First-principles data

1. NbVO4 (Cmm2): HSE06 size of the largest magnetic moment inside any vanadium atomic sphere 1.53 Bohr magnetons
2. UBi (R-3m): PBEsol current-weighted MFP at 300 K 9.4 nm, current spin polarization (majority spin positive) -23 %